Simulation summary

HSEsol predicts that Ca2CdIn(OH)S4 [P-3m1, trigonal] has a conventional cell volume (20 atoms) of 381.4 Å³.

HISS gives chalcopyrite CdSnP2 [I-42d] a unit-cell volume of 400.6 Å³, a number of formula units Z of 4 and a volume per atom of 25.03 Å³.